| crystal | symmetry | method | result |
|---|---|---|---|
| Mg2TaN3 | C2/c | r²SCAN | cell volume 293.8 Å³; number of formula units Z 4 |
| Au7Sn2C | P-1 | r²SCAN | cell volume 1538 Å³; number of formula units Z 8 |
| Ni4Sn | R-3m | PET-OMat-S (machine-learned potential) | cell volume (hexagonal axes) 201.6 Å³; number of atoms in the cell 15 |
| murdochite-type Ni₆MnO₈ | - | r2SCAN+U | cell volume (Z = 4) 579.0 Å³ |